r2SCAN predicts that BiIO₄Sb₂ (P4/mmm, #123) has a volume of the unit cell of 145.1 Å³, a number of formula units Z of 1 and a volume per atom of 18.14 Å³.